Computed values

At the rev-vdW-DF2 level, Mg<sub>3</sub>ZnGa<sub>2</sub>Al<sub>3</sub> (P-62m, No. 189) shows a unit cell volume (9 atoms) of 163.8 Å³.

According to r²SCAN, SrMoWS<sub>6</sub> (C2, No. 5) has a conventional cell volume of 428.0 Å³ and a number of formula units Z of 2.

According to optB88-vdW, BaZnOS (barium zinc oxysulfide) (Cmcm, No. 63) has a unit cell volume (16 atoms) of 313.6 Å³.

At the SevenNet-0 (machine-learned potential) level, La4Ga2Al (R-3m) shows a unit cell volume (hexagonal axes) of 641.0 Å³ and a number of formula units Z of 3.

According to r²SCAN, La<sub>6</sub>CoIr<sub>2</sub>Au (R3, No. 146) has a conventional cell volume (hexagonal axes) of 913.2 Å³, a number of formula units Z of 3 and a volume per atom of 30.44 Å³.

At the r²SCAN level, CuAl2PN4 (Pnma) shows a volume of the unit cell of 325.8 Å³, a number of atoms in the cell of 32 and a volume per atom of 10.18 Å³.

According to r²SCAN+SOC, Ti<sub>5</sub>MoAl<sub>2</sub>C<sub>4</sub> (P3m1, No. 156) has a unit cell volume (12 atoms) of 150.1 Å³ and a volume per atom of 12.51 Å³.

At the BEEF-vdW level, CsCl-type CsBr (Pm-3m) shows a unit cell volume (2 atoms) of 88.66 Å³.

At the PBEsol level, BaPbNb2O6 (P4mm) shows a unit-cell volume of 134.2 Å³ and a number of atoms in the cell of 10.

At the HISS level, HfZrSi<sub>4</sub>C<sub>6</sub> (Cm, No. 8) shows a volume of the unit cell of 285.8 Å³, a number of formula units Z of 2 and a volume per atom of 11.91 Å³.

At the PBEsol level, GaAlS<sub>3</sub> (Pmn2<sub>1</sub>, No. 31) shows a cell volume of 222.7 Å³ and a number of atoms in the cell of 10.

According to HSE06, LuOsSi<sub>3</sub> (I4mm, No. 107) has a cell volume of 167.7 Å³ and a number of formula units Z of 2.